tetragonal Ba₂CaTi₃O₉ (P4/mmm, no. 123) | r²SCAN+rVV10 | volume of the unit cell 183.0 Å³ | number of formula units Z 1
orthorhombic C₂H₆IN (Pbca, no. 61) | r²SCAN+D3(BJ) | conventional cell volume 982.0 Å³ | number of atoms in the cell 80
tetragonal PmAg₅Zn (I4̄m2, no. 119) | r²SCAN | conventional cell volume 266.6 Å³ | number of formula units Z 2
Hf3Se (Cmcm) | HSEsol | cell volume V (Z = 4) 312.4 Å³ | volume per atom 19.53 Å³
rock-salt potassium fluoride | PBEsol+D3(BJ) | unit cell volume 142.7 Å³ | number of atoms in the cell 8
triclinic SnS₆ (P1̄, no. 2) | r²SCAN+rVV10 | cell volume 763.0 Å³ | number of atoms in the cell 28
tetragonal Ti₄NiCu (P4/mmm, no. 123) | r²SCAN | volume of the conventional unit cell 89.00 Å³ | number of atoms in the cell 6
tetragonal ordered Cd₀.₂Hg₀.₈S (I4̄, no. 82) | Stillinger-Weber (force field) | unit-cell volume (20 atoms) 501.4 Å³ | volume per atom 25.07 Å³